Simulation summary

Zn2NI (Pnma), holes
functional: HSE06 + spin-orbit coupling
Seebeck coefficient S at T = 900 K and doping concentration 1e+18 cm⁻³: 799 μV/K
Seebeck coefficient S at T = 900 K and doping concentration 1e+19 cm⁻³: 600 μV/K
Seebeck coefficient S at T = 900 K and doping concentration 1e+20 cm⁻³: 403 μV/K
Seebeck coefficient S at T = 900 K and doping concentration 1e+21 cm⁻³: 209 μV/K

orthorhombic ZnPt2Pd (Cmmm, orthorhombic)
functional: r²SCAN
Pd 4d PDOS at EF (states/eV/Pd atom): 0.97
Pt 5d PDOS at EF (states/eV/Pt atom): 0.81
Zn 3d PDOS at EF (states/eV/Zn atom): 0.007